Simulation summary

Co1 Ni1 Zr3 (C2/m) / r²SCAN / resistivity times mean free path along worst axis: 20.7 ×10⁻¹⁶ Ω m²